Calculated properties

r2SCAN gives rhombohedral CeSrN2 (#166) a conventional cell volume (hexagonal axes) of 205.7 Å³ and a number of atoms in the cell of 12.
r2SCAN+rVV10 gives monoclinic Al2GeTe2 (#11) a unit-cell volume (10 atoms) of 306.0 Å³ and a volume per atom of 30.60 Å³.
r2SCAN predicts that Co2Sn3 (R-3c) has a conventional cell volume (hexagonal axes, Z = 6) of 581.7 Å³.
r2SCAN gives monoclinic LiH2As3O9 (#14) a volume of the unit cell (Z = 4) of 736.2 Å³.
PET-OMAD-S (machine-learned potential) predicts that rhombohedral Ga5As3Sb2 (#160) has a unit cell volume (hexagonal axes) of 749.5 Å³, a number of formula units Z of 3 and a volume per atom of 24.98 Å³.
r2SCAN0 gives BiCuOSe (P4/nmm) a unit-cell volume of 136.6 Å³, a number of atoms in the cell of 8 and a volume per atom of 17.08 Å³.
PBEsol predicts that trigonal WMo2V8Hf (#156) has a cell volume V of 171.4 Å³, a number of atoms in the cell of 12 and a volume per atom of 14.28 Å³.
revPBE predicts that cubic Al2Gd (#227) has a unit cell volume of 505.2 Å³ and a number of atoms in the cell of 24.